Task: estimate the GGA-PBEsol result for Co3Pt2Pd5 (space group #123).
Answer: cell volume V (Z = 1) 135.4 Å³

Q: What does r²SCAN give for beta1-V2H?
A: The unit cell volume is 56.94 Å³ and the number of formula units Z is 2.

Q: What does BEEF-vdW give for MoSnS2Se2 (space group #6)?
A: The unit cell volume (Z = 1) is 152.6 Å³.

Task: estimate the revPBE0 result for Zn3CdSSeTe2 (space group Cm).
Answer: unit cell volume (16 atoms) 431.6 Å³ and volume per atom 26.98 Å³

Task: estimate the GFN1-xTB (tight binding) result for AlB3N4 (space group #156).
Answer: unit cell volume (Z = 1) 57.90 Å³

Q: What does GGA-PBE give for VRe4 (space group Fmmm)?
A: The unit cell volume is 294.0 Å³ and the number of atoms in the cell is 20.

Task: estimate the LDA result for Al3PAs2 (space group I-4m2).
Answer: cell volume V 259.0 Å³ and number of formula units Z 2

Task: estimate the r²SCAN result for BaPd2Ag (space group #166).
Answer: volume of the conventional unit cell (hexagonal axes) 299.0 Å³ and number of atoms in the cell 12

Q: What does r²SCAN give for TiV2Ru5Ge2 (space group #166)?
A: The unit cell volume (hexagonal axes) is 405.6 Å³, the number of formula units Z is 3 and the volume per atom is 13.52 Å³.

Q: What does HSE give for Pb2Sb2O4ICl (space group Amm2)?
A: The conventional cell volume (20 atoms) is 422.8 Å³.

Q: What does r²SCAN+rVV10 give for IrV2O7 (space group #140)?
A: The conventional cell volume is 478.0 Å³, the number of atoms in the cell is 40 and the volume per atom is 11.95 Å³.

Q: What does r²SCAN give for Mg7Se2Te5 (space group #160)?
A: The cell volume (hexagonal axes, Z = 3) is 1324 Å³.

Task: estimate the PET-OMAD-S+D3(BJ) (machine-learned potential) result for ScGa2AlN4 (space group Pm).
Answer: cell volume V 92.57 Å³ and number of formula units Z 1

Task: estimate the r²SCAN result for K2CdPdO4 (space group P2/m).
Answer: unit cell volume 111.8 Å³ and number of atoms in the cell 8

Task: estimate the PET-OMat-S (machine-learned potential) result for Tl2HgSiTe4 (space group #121).
Answer: unit cell volume (Z = 2) 535.0 Å³

Task: estimate the r²SCAN+rVV10 result for Ba3Al2As4 (space group #15).
Answer: unit-cell volume (36 atoms) 1071 Å³

Task: estimate the r²SCAN result for Co2Hf2NbN5 (space group #10).
Answer: volume of the conventional unit cell (Z = 2) 216.2 Å³

Task: estimate the r²SCAN+U result for Mg(VO)2(PO4)2 (space group #12).
Answer: volume of the unit cell (Z = 2) 350.7 Å³

Task: estimate the r²SCAN+rVV10 result for YGaBr (space group #164).
Answer: unit cell volume 154.3 Å³, number of formula units Z 2 and volume per atom 25.71 Å³

Q: What does r²SCAN give for Ba3SrZn4In4 (space group #6)?
A: The conventional cell volume is 346.1 Å³, the number of formula units Z is 1 and the volume per atom is 28.84 Å³.

Q: What does GGA-PBEsol give for CaCuAl4Ge2 (space group #166)?
A: The volume of the unit cell (hexagonal axes) is 456.3 Å³ and the number of atoms in the cell is 24.

Q: What does r²SCAN give for Zr4Pb3CN (space group #186)?
A: The unit-cell volume (Z = 2) is 370.4 Å³ and the volume per atom is 20.58 Å³.

Task: estimate the GGA-PBEsol result for Au3CuSn4 (space group #12).
Answer: unit cell volume 343.2 Å³ and number of formula units Z 2

Q: What does GGA-PBEsol give for Pt3Zn3Sn2 (space group #25)?
A: The unit cell volume is 134.5 Å³ and the number of formula units Z is 1.

Q: What does GGA-PBEsol give for cubic SrTiO3 (space group #221)?
A: The volume of the conventional unit cell (Z = 1) is 59.13 Å³.

Q: What does GGA-PBEsol give for La3PbTe4 (space group Pm-3m)?
A: The unit cell volume (8 atoms) is 265.2 Å³ and the volume per atom is 33.15 Å³.

Q: What does r²SCAN give for InGa4Sn (space group #191)?
A: The cell volume V (Z = 1) is 134.4 Å³.

Task: estimate the r²SCAN+U result for Mg3VO4 (space group #13).
Answer: conventional cell volume (16 atoms) 152.0 Å³

Q: What does r²SCAN+U give for Au2ZrTiO5 (space group #166)?
A: The unit cell volume (hexagonal axes, 54 atoms) is 827.3 Å³.

Q: What does LDA give for HfPdNiAl (space group #186)?
A: The unit cell volume (Z = 2) is 119.3 Å³ and the volume per atom is 14.92 Å³.

Q: What does r²SCAN give for YSBr (space group #62)?
A: The unit-cell volume is 308.6 Å³ and the number of atoms in the cell is 12.

Q: What does HSE give for CaMg2Au2 (space group #139)?
A: The conventional cell volume is 226.7 Å³, the number of formula units Z is 2 and the volume per atom is 22.67 Å³.